First-principles data

Crystal	Space group	Method	Result
monoclinic Ge3Hf3N8	C2, No. 5	DFT-LDA	unit cell volume 338.0 Å³; number of formula units Z 2
orthorhombic Ba2BiO2(AsO4)	Cmc21, No. 36	HSE06 hybrid DFT	cell volume V 768.0 Å³; number of atoms in the cell 40
KAuCl2	R-3m	r2SCAN meta-GGA	volume of the unit cell (hexagonal axes, Z = 3) 450.4 Å³; volume per atom 37.54 Å³
orthorhombic SrCaPt2Ge2Si4	Amm2, No. 38	WC	conventional cell volume (20 atoms) 376.3 Å³